Simulation summary

At the r²SCAN level, GaCa2SbO6 (P21/c) (at 600 K) shows a median free path (heat carriers) of 13 nm, a median speed (heat carriers) of 3.8 km/s and a median lifetime (heat carriers) of 2.9 ps.

According to MACE-MPA-0 (machine-learned potential), Hf2As3S (P4mm) has a shear modulus (Hill average) of 55.95 GPa, a Young's modulus (Hill average) of 144.7 GPa, an elastic constant C11 of 182.2 GPa, an elastic constant C12 of 97.61 GPa, an elastic constant C13 of 73.42 GPa and an elastic constant C33 of 196.4 GPa.

According to MACE-MPA-0 (machine-learned potential), AgLaSi (I41md) has a lowest optical phonon at the zone centre (negative if imaginary) of 65.40 cm⁻¹.

At the PET-OMAD-S (machine-learned potential) level, Sn2CaS3 (I4/mmm) (+0.5% uniaxial strain along [100]) shows a volume of 23.4 Å³ per atom.

At the r2SCAN+SOC level, tetragonal TlSe (remark: The undoped crystal's own electrons and holes change the coefficient by 10 μV/K or more up to 10¹⁸ per cm³ at 300 K, up to 10¹⁹ at 600 K and up to 10²⁰ at 900 K, and the second set's often at heavier doping and lower temperature too. Those values, of which some even have their sign reversed, hang on the gap, and on giving electrons and holes the same relaxation time. r2SCAN usually makes a gap too narrow. HSE06 gives these bands a gap of 0.44 eV) shows a undoped carriers of each sign (300 K) of 7.7e+17 per cm³, a undoped carriers of each sign (600 K) of 7.7e+18 per cm³ and a undoped carriers of each sign (900 K) of 2.3e+19 per cm³.

According to r²SCAN, NiNbAs(001) (Pnma) (Nb-terminated, with As beneath) has a surface energy of 1.84 J/m².

At the r²SCAN level, LaPd4As3 (P4/mmm) shows an interband ε2 (0.5 eV) of 41, an interband ε2 (0.75 eV) of 30, an interband ε2 (1 eV) of 24, an interband ε2 (1.25 eV) of 18, an interband ε2 (1.5 eV) of 15 and an interband ε2 (2 eV) of 14.

At the HSE06 level, AlNaOS (Pmc21) shows a computed band gap of 4.72 eV.

According to r²SCAN, epsilon-SnCu3 (Cmcm) has a wavelength (dip in reflectance) of 660 nm and a reflectance (dip in reflectance) of 49 %.

According to r2SCAN+SOC, holes in monoclinic TiBa2O4 has a Seebeck coefficient at 300 K (doping 1e+18 per cm³) of 638 μV/K, a Seebeck coefficient at 300 K (doping 1e+19 per cm³) of 441 μV/K, a Seebeck coefficient at 300 K (doping 1e+20 per cm³) of 247 μV/K and a Seebeck coefficient at 300 K (doping 1e+21 per cm³) of 86 μV/K.

According to r²SCAN, KRu(SO4)2 (C2/m) has an electron density of states mass of 21 m_e, an effective density of conduction states at 300 K of 2.5e+21 per cm³, a distance to the next conduction band of its spin of 1.22 eV, a hole mass of 9.3 m_e, a hole density of states mass of 9.1 m_e and an effective density of valence states at 300 K of 6.8e+20 per cm³.

At the r²SCAN level, Ru3PdIn4 (Im-3m) (spin-orbit: if heavy) shows a resistivity at 300 K of a square wire 8 nm wide in r2SCAN, with any correction for spin-orbit coupling of 35.4 μΩ cm.

According to r²SCAN, Ta2AgBa3O9 (C2/m) has a mean Bader basin volume (Ag) of 13.9 Å³, a mean Bader basin volume (Ba) of 22.3 Å³, a mean Bader basin volume (Ta) of 9.0 Å³ and a mean Bader basin volume (O) of 13.2 Å³.

At the Boltzmann equation in r2SCAN+rVV10, with Mg's mass set to 65.4 level, Mg2TeSe (R3m) (temperature: 300, mass of: Mg, mass: 65.4) shows a mean lattice thermal conductivity at 300 K by the Boltzmann equation in r2SCAN, with one element's mass changed of 9.00 W/(m K), a lattice thermal conductivity in its best direction at 300 K by the Boltzmann equation in r2SCAN, with one element's mass changed of 9.57 W/(m K), a lattice thermal conductivity in its worst direction at 300 K by the Boltzmann equation in r2SCAN, with one element's mass changed of 7.87 W/(m K), a ratio of the best direction's lattice thermal conductivity to the worst's at 300 K by the Boltzmann equation in r2SCAN, with one element's mass changed of 1.22, a mean lattice thermal conductivity with one isotope of each element at 300 K by the Boltzmann equation in r2SCAN, with one element's mass changed of 9.38 W/(m K) and a mean width of the phonons, as a share of their frequency, at 300 K by the Boltzmann equation in r2SCAN, with one element's mass changed of 0.97 %.

At the r²SCAN level, LaCo2Sn2 (P4/nmm) shows a states at the Fermi level of 0.63 per eV per atom.

At the r²SCAN level, GaPt2(110) (Fm-3m) shows a surface energy of 1.63 J/m².

According to PBEsol, TlCr2 (I4/mmm) has an elastic Debye temperature of 335.0 K.

According to r²SCAN, PdMg2Sr (Cmcm) has a shear modulus of 17.6 GPa, a Young's modulus of 45.8 GPa, a Poisson ratio of 0.30, a density of 3.97 g/cm³, a hydrostatic bulk modulus of 37.0 GPa and a universal anisotropy index of 0.46.

At the r2SCAN+U and HSE06 level, Cr4OF11 (P2) (remark: signs depend on the cell's orientation) shows a piezoelectric strain coefficient (d14) of 0.4 pC/N, a piezoelectric strain coefficient (d16) of -0.9 pC/N, a piezoelectric strain coefficient (d21) of 0.0 pC/N, a piezoelectric strain coefficient (d22) of -0.5 pC/N, a piezoelectric strain coefficient (d23) of -0.2 pC/N and a piezoelectric strain coefficient (d25) of 0.0 pC/N.

According to r²SCAN, Zr8Sb (I4/mmm) has a nearest neighbours (Zr–Sb) of 3.15 Å and a nearest neighbours (Zr–Zr) of 3.15 Å.

At the HISS level, Pt2Mo-type Ni2V (Immm) (+2.4% biaxial strain in the (001) plane) shows a computed band gap of 0.00 eV.

At the r²SCAN level, Pd (Fm-3m) (at 300 K) shows a cubic forces at classical thermal displacements percent of harmonic of 18, a four phonon percent of heat carrying phonons scattering of 12 and a tunnelling percent of conductivity of 0.00.

At the r2SCAN+rVV10 level, K3SbS3 (P213) shows a band centre from the valence band top (filled shells, S 3p) of -1.28 eV.

According to r2SCAN, for the best-conducting or the mean polarisation, Ti2Sr2O5 (P42/mmc) (wavelength: 633, thickness: 10) has an energy of the lowest plasmon for the best-conducting or the mean polarisation of 1.78 eV.